Calculated properties

Q: What does r2SCAN+rVV10 give for C12H16N2O2S [P-1]?
A: The Bader volume averaged over C sites is 10.0 Å³, the Bader volume averaged over H sites is 6.2 Å³, the Bader volume averaged over O sites is 17.8 Å³, the Bader volume averaged over N sites is 14.2 Å³ and the Bader volume averaged over S sites is 5.8 Å³.